Compound & Space group & Method & Result \\
\hline
ordered Cs$_{1.5}$K$_{1.5}$As & R-3m & r2SCAN & volume of the conventional unit cell (hexagonal axes) 1241 Å³; number of atoms in the cell 24 \\
barium ruthenium iron sulfide (BaRuFeS$_6$) & P-6m2 & PBEsol & unit-cell volume (9 atoms) 195.0 Å³ \\
HfCrAl$_6$ intermetallic & P4/mmm & PET-OMat-S (machine-learned potential) & unit cell volume (Z = 1) 127.1 Å³; volume per atom 15.89 Å³ \\
Sc$_4$PtCu$_2$Ga intermetallic & R-3m & PBEsol & unit cell volume (hexagonal axes, Z = 3) 411.5 Å³ \\
BaAgAsTe3 & No. 11 & r²SCAN+rVV10 & volume of the unit cell 366.5 Å³; number of atoms in the cell 12; volume per atom 30.54 Å³ \\
Pd$_2$Au$_2$Al intermetallic & I4/mmm & PBEsol & unit cell volume (Z = 2) 152.6 Å³ \\
AgAlSe2 & P3m1 & r2SCAN & volume of the conventional unit cell (Z = 1) 85.63 Å³ \\
MoPd2 & Immm & r2SCAN & unit cell volume (Z = 2) 88.80 Å³ \\
nickelphosphide (trinickel phosphide) & - & r2SCAN & unit-cell volume (32 atoms) 340.2 Å³ \\
CoSbSe & P2$_1$3 & r²SCAN+rVV10 & cell volume 214.3 Å³; number of formula units Z 4; volume per atom 17.86 Å³ \\
TiAu$_2$ intermetallic & P6/mmm & EAM (force field) & conventional cell volume 53.87 Å³; number of formula units Z 1; volume per atom 17.96 Å³ \\
BaAgCuTe2 & P3m1 & r²SCAN+rVV10 & unit-cell volume 144.8 Å³; number of formula units Z 1 \\